## MoS<sub>2</sub> (molybdenum disulfide) (C2/m)
vdW-DF-cx results
conventional cell volume (Z = 4): 209.2 Å³

## YPuO<sub>4</sub> (P4/mmm)
r2SCAN meta-GGA results
volume of the conventional unit cell (6 atoms): 74.94 Å³

## BaSrTi<sub>2</sub>O<sub>6</sub> (BST50) (Fm-3m)
DFT (PBE) results
volume of the conventional unit cell (40 atoms): 505.4 Å³

## Sc<sub>4</sub>O (Cmce)
r2SCAN meta-GGA results
unit cell volume (Z = 4): 390.4 Å³

## 4H-zinc sulfide
Stillinger-Weber (force field) results
volume of the conventional unit cell: 157.9 Å³
number of formula units Z: 4
volume per atom: 19.74 Å³

## In2LaNaCl6 (R3, rhombohedral)
HSE06 hybrid DFT results
unit-cell volume (hexagonal axes): 986.7 Å³
number of formula units Z: 3

## ThCr2Si2-type LuIr2Si2 (I4/mmm)
SCAN results
unit cell volume (Z = 2): 155.6 Å³

## MgAu<sub>2</sub>SiTe<sub>4</sub> (I-42m)
OFR2 results
volume of the unit cell (Z = 2): 478.9 Å³
volume per atom: 29.93 Å³

## Ti<sub>3</sub>Nb<sub>4</sub>N<sub>7</sub> (R-3m)
PET-OMat-S (machine-learned potential) results
cell volume (hexagonal axes, 42 atoms): 437.9 Å³
volume per atom: 10.43 Å³

## TaNiGa<sub>2</sub> (I4/mmm)
PET-OMat-S (machine-learned potential) results
remark: doubtful: it relaxed to a cell whose proportions differ from the given one's by over 8%
unit-cell volume: 121.2 Å³
number of formula units Z: 2

## Ca<sub>2</sub>TiO<sub>4</sub> (I4/mmm)
r²SCAN+rVV10 results
cell volume V (14 atoms): 171.9 Å³

## LiK2AlCl6 (Fm-3m)
rSCAN results
cell volume V (40 atoms): 919.5 Å³
volume per atom: 22.99 Å³

## Nb<sub>3</sub>S<sub>2</sub>Te<sub>4</sub> (P3m1)
r²SCAN+rVV10 results
volume of the unit cell: 225.9 Å³
number of atoms in the cell: 9
volume per atom: 25.10 Å³

## PbCd<sub>3</sub>S<sub>4</sub> (Cm)
HSE06 hybrid DFT results
unit cell volume (16 atoms): 423.8 Å³

## InPbTe (R-3m)
rVV10 results
unit-cell volume (hexagonal axes, 18 atoms): 711.9 Å³

## TiZr<sub>2</sub>N<sub>3</sub> (I4/mmm)
DFT (PBEsol) results
volume of the unit cell: 133.3 Å³
number of atoms in the cell: 12
volume per atom: 11.10 Å³

## CuBeN (I4/mmm)
HSE06 hybrid DFT results
unit cell volume (Z = 8): 234.2 Å³

## CaCl2-type CaBr2 (Pnnm)
PBE0 results
conventional cell volume (Z = 2): 202.0 Å³

## BaCoSi<sub>2</sub> (Pmmn)
DFT (PBEsol) results
unit cell volume (Z = 2): 157.1 Å³

## Ag<sub>2</sub>ScSbO<sub>5</sub> (P3)
r²SCAN+rVV10 results
cell volume (Z = 6): 740.3 Å³

## FeCoSi<sub>4</sub> (R-3m)
PET-OMat-S (machine-learned potential) results
volume of the conventional unit cell (hexagonal axes): 233.9 Å³
number of atoms in the cell: 18

## GaGe3N5 (P-6)
r2SCAN meta-GGA results
cell volume: 340.2 Å³
number of formula units Z: 3
volume per atom: 12.60 Å³

## rutile GeO2 (P42/mnm)
DFT (PBEsol) results
unit cell volume (6 atoms): 56.56 Å³
volume per atom: 9.426 Å³

## hexagonal hafnium diboride
DFT (PBE) results
cell volume (3 atoms): 29.83 Å³